Computed values

Task: estimate the dielectric-dependent PBE0 result for amorphous Si0.7Ge0.3O2 on GaN (remark: a learned potential made the glass).
Answer: theoretical insulator band gap 8.15 eV